- Cr3Co7Ga6 [P-4m2], double counting: fixed, kelvin: 600: PBEsol+DMFT at 600 K with a fixed double counting, paramagnetic gap in the paramagnetic DMFT spectral function 0.0 eV, ratio of the DMFT effective mass to the band mass 2.30, γ per formula unit (DMFT) 132.6 mJ/(mol K²), DMFT persistent local moment 1.70 μB, instantaneous local moment from dynamical mean-field theory 2.57 μB
- cubic PbVO3, double counting: following, bands: pbesol, kelvin: 600: PBEsol+DMFT at 600 K, paramagnetic gap in the paramagnetic DMFT spectral function 0.0 eV, ratio of the DMFT effective mass to the band mass 1.68, γ per formula unit (DMFT) 8.3 mJ/(mol K²), largest long-lived local moment along one axis in paramagnetic DMFT 0.43 μB, largest DMFT instantaneous local moment m_inst along the spin quantisation axis 1.59 μB
- tetragonal HfPd6Ga [P4/mmm]: PBEsol+DMFT at 600 K with a fixed double counting, paramagnetic gap in the paramagnetic DMFT spectral function 0.0 eV, ratio of the DMFT effective mass to the band mass 1.02, γ per formula unit (DMFT) 3.1 mJ/(mol K²), largest DMFT instantaneous local moment m_inst along the spin quantisation axis 0.70 μB, largest long-lived local moment along one axis in paramagnetic DMFT 0.01 μB
- MnNiSi2 [P21]: r2SCAN+DMFT at 600 K with a fixed double counting, paramagnetic gap in the paramagnetic DMFT spectral function 0.0 eV, largest DMFT instantaneous local moment m_inst along the spin quantisation axis 1.89 μB, DMFT persistent local moment 0.60 μB